Calculations on Sr3PdIrO6 (C2/c) with r2SCAN yield a Pugh's ductility index (B/G) of 2.23, a longitudinal sound velocity v$_{L}$ of 5.03 km/s, a shear sound velocity of 2.66 km/s, a Debye velocity of 2.97 km/s, a Debye temperature of 366 K and a minimum lattice thermal conductivity of 0.98 W/m·K. Calculations on Pd3S2 (R32) with r2SCAN yield a mean atomic volume of 17 Å³ per atom. Calculations on tetragonal Ga$_{3}$FeAs$_{4}$ (P$\bar{4}$m2) with r2SCAN yield a largest local moment of 3.34 Bohr magnetons, a saturation magnetization of 0.00 T and an energetic preference for ferromagnetism over the lowest-lying alternative ordering of -388 meV per magnetic atom. Calculations on monoclinic NbCrO$_{5}$ (P2$_{1}$/c) with r2SCAN+U+rVV10 yield a formation enthalpy of -2.3 eV/atom. With r2SCAN, we obtain for orthorhombic GaFe$_{6}$B$_{2}$ (Immm) an occupation n_3d per Fe atom of 6.7, a centroid of the occupied Fe 3d PDOS (E$_{F}$ = 0) of -2.89 eV, an occupation n_4s per Ga atom of 1.3, a centroid of the occupied Ga 4s PDOS (E$_{F}$ = 0) of -7.98 eV, an occupation n_4p per Ga atom of 2.7 and a centroid of the occupied Ga 4p PDOS (E$_{F}$ = 0) of -4.20 eV. With r2SCAN, we obtain for orthorhombic lithium niobate (Amm2) an average electron effective mass of 0.57 m₀. Calculations on rhombohedral Ba$_{7}$RhB$_{6}$O$_{18}$ (R$\bar{3}$) with r2SCAN yield a dE_g/dP of -3.5 meV/GPa, a calculated volume deformation potential of the band gap a$_{V}$ of 0.24 eV, a calculated direct band gap deformation potential ∂E$_{g}$,dir/∂ln V of 0.09 eV and an incompressibility K of 69.2 GPa. Calculations on monoclinic Ti$_{2}$AgLaO$_{6}$ (Pc) with r2SCANh yield a mean atomic volume of 12 Å³ per atom.